Computed values

TaIr [P4/mmm], +0.5% uniaxial strain along [100] by LDA → lowest zone-centre optic mode frequency (negative when imaginary) 129.3 1/cm
monoclinic Tl2(SeH)Cl [No. 11] by r2SCAN+rVV10 shifted to the HSE06 gap → theoretical onset–gap separation (E_onset − E_gap) 0.20 eV, threshold energy for direct absorption of 10 per micrometer 2.89 eV, direct absorption coefficient at 589 nm 0.00 per μm, η_max of an ideal 0.5 μm thick solar cell (direct transitions only) 16.9 %
rhombohedral In2O3 [No. 148] by r2SCAN shifted to the HSE06 gap → theoretical onset–gap separation (E_onset − E_gap) 0.44 eV, threshold energy for direct absorption of 10 per micrometer 3.89 eV, direct absorption coefficient at 589 nm 0.00 per μm, η_max of an ideal 0.5 μm thick solar cell (direct transitions only) 3.4 %
Eu2ZnSn3 [P63/mmc] by r2SCAN (remark: the magnetic order is undecided) → magnetic moment per atom 0.00 μB/atom